Compound & Space group & System & Theory & Remark & Result \\
\hline
Na$_{2}$RbB$_{6}$O$_{10}$Cl & P2$_{1}$2$_{1}$2$_{1}$ & - & r²SCAN & - & Cl quadrupolar coupling constant C$_{Q}$ (absolute value) 2.28 MHz; highest Cl NQR frequency 1.23 MHz \\
NbO(AsO4) & P4/n & As vacancy & r²SCAN with HSE06 band edges & further charges may be stable & unpaired-electron count n$_{unp}$ at a net charge of -5 0.00 \\
Fe$_{5}$Ge & Cmmm & - & r²SCAN & - & real part of the dielectric constant at a wavelength of 633 nm -3.8; Im(ε) at 633 nm 18 \\
AlInN$_{2}$(1 0 0) surface & Pmc2$_{1}$ & outermost layer AlN, subsurface InN, from the bulk band edges & r²SCAN & - & VBM depth below vacuum 6.13 eV \\
In$_{3}$Mg$_{7}$ & C2/m & - & r²SCAN & - & density of states at the Fermi level 0.38 per eV per atom \\
ZnCdMg$_{2}$O$_{4}$ & I$\bar{4}$2m & vanadium replacing Mg & HSE06 & further charges may be stable & charge-state transition level (+2/+3) referenced to the VBM 0.59 eV; charge-state transition level (+2/+3) under the CBM 2.39 eV; charge-state transition level (+1/+2) referenced to the VBM 1.68 eV; charge-state transition level (+1/+2) under the CBM 1.31 eV \\
CuDySb$_{2}$ & P4/nmm & - & r²SCAN & - & formation energy -0.70 eV atom⁻¹ \\
PtNiLa$_{2}$P$_{2}$ & P$\bar{6}$m2 & - & r²SCAN & - & dimensionless electron–phonon coupling (EPC) strength λ 0.29; relative contribution of the three lowest phonon branches to λ 26 %; SC transition temperature (Tc) 0.00 K; superconducting Tc from anisotropic theory 0.00 K; renormalized Sommerfeld coefficient γ$_{0}$(1 + λ$_{ep}$) 5.6 mJ/(K² mol of formula units); electronic density of states N(E$_{F}$) for both spin directions 0.30 per eV per atom \\
CuRh$_{2}$Ni & P4mm & - & r²SCAN & - & interband ε$_{2}$ at 0.5 eV 181; interband ε$_{2}$ at 0.75 eV 135; interband ε$_{2}$ at 1 eV 82; interband ε$_{2}$ at 1.25 eV 51; interband ε$_{2}$ at 1.5 eV 42; interband ε$_{2}$ at 2 eV 25 \\
In$_{4}$Pd$_{2}$Mg$_{5}$ & Pbam & - & r²SCAN, for the best-conducting or the mean polarisation & - & energy of the first plasmon for the polarisation of highest conductivity or averaged over polarisations 10.78 eV \\
LaNa$_{2}$SbTe$_{3}$S & Pm & - & r²SCAN & doubtful & electron band mass 0.28 m_e \\
SnGeSi$_{6}$ & Cm & - & LDA & - & formation energy 0.07 eV atom⁻¹ \\